First-principles data

DFT (PBEsol) predicts that YVO3 (Pm-3m) (remark: doubtful) has a net moment of 0.45 μB/formula unit.

DFT (PBEsol) gives KCu4Se3 (P4/mmm, No. 123) a net magnetic moment of 0.00 μB/formula unit.

r2SCAN+U gives TiVO4 (P2/m) (remark: the magnetic order is undecided) a net moment m per formula unit of 1.00 μB.

OFR2 predicts that MnPt2Sb (I4/mmm, No. 139) (remark: another spin order may be lower) has a net moment per formula unit of 3.97 μB.

DFT (PBEsol) predicts that HgV2S4 (Fd-3m, No. 227) (remark: another spin order may be lower) has a net moment of 3.92 μB/formula unit.

DFT (PBEsol) predicts that ScTiCo8Au2 (P-4m2, No. 115) (remark: another spin order may be lower) has a total spin moment per formula unit of 10.13 μB.

optB88-vdW predicts that La2CrIr3P4 (P-4m2, No. 115) (remark: other calculations of this phase find no net moment) has a magnetic moment of 2.58 μB/formula unit.

DFT (r2SCAN) predicts that V2InC (P63/mmc) has a total spin moment of 0.00 μB per formula unit.

r2SCAN+rVV10 gives Ba3VSe5 (I4/mcm, No. 140) (remark: the magnetic order is undecided) a total spin moment of 1.00 μB per formula unit.

DFT (r2SCAN) gives K5Ag4TbAu4F32 (P4, No. 75) (remark: 4f moments left out) a magnetic moment per formula unit of 0.00 μB.

DFT (r2SCAN) predicts that ScGaNb2O8 (P2, No. 3) has a net moment per formula unit of 0.00 μB.

hybrid DFT (HSE06) predicts that LuZnON (P4/nmm, No. 129) has a total spin moment of 0.00 μB per formula unit.

r2SCAN+U predicts that AcCrRuO6 (C2, No. 5) has a net moment of 0.00 μB/formula unit.

hybrid DFT (HSE06) predicts that Fe2PtPd (P4/mmm, No. 123) has a net moment of 7.23 μB/formula unit.

DFT (r2SCAN) gives MgGa2 (P6/mmm) a magnetic moment of 0.00 μB per formula unit.

optB86b-vdW predicts that CuTe2Cl (Cmce) has a total magnetic moment of 0.00 μB/formula unit.

r2SCAN+rVV10 predicts that Rb2CuBr2Cl4 (I4/mmm) has a net magnetic moment of 0.00 μB/formula unit.

r2SCAN+rVV10 predicts that InTaF8 (P2_1/c, No. 14) has a net magnetic moment of 0.00 μB per formula unit.

r2SCAN+U gives MnSb2O6 (P321) a magnetic moment of 1.67 μB per formula unit.

HSE06+D3 gives HfBr2 (P6_3/mmc, No. 194) a total spin moment of 0.00 μB/formula unit.

DFT (PBEsol) gives Co2NiIrAl4 (Pmm2, No. 25) (remark: another spin order may be lower) a net magnetic moment of 0.68 μB per formula unit.

DFT (PBEsol) gives hexagonal ZrP a net magnetic moment of 0.00 μB/formula unit.

DFT (r2SCAN) predicts that Sr3HfSn12O16 (P1) has a magnetic moment per formula unit of 0.00 μB.

rSCAN predicts that CdMnS2 (Cm, No. 8) has a total spin moment of 0.00 μB/formula unit.